SrMg2Pt (space group Cmcm) by r²SCAN → superconducting pairing gap 0.018 meV, superconducting London penetration depth 54 nm, ξ 4300 nm, phonon-enhanced Sommerfeld coefficient 8.2 mJ/(K² mol of formula units), N(EF) for both spins 0.63 per eV per atom, unscreened plasma energy ħω_pl 4.3 eV
AgHgS (space group C2/m) by DD-r²SCANH with spin-orbit coupling → computed energy band gap 1.94 eV
C3H10N2O5 (space group Pna21) by r²SCAN+rVV10 → shortest H–O bond length 0.98 angstrom, shortest H–N bond length 1.02 angstrom, shortest C–H bond length 1.09 angstrom, shortest C–O bond length 1.25 angstrom
I-42d CuAlSe2(110) on Fm-3m CaS(100) by r²SCAN+rVV10 with HSE06 band edges → valence band offset (film relative to the substrate) 1.06 eV, conduction band offset (film relative to the substrate) -0.02 eV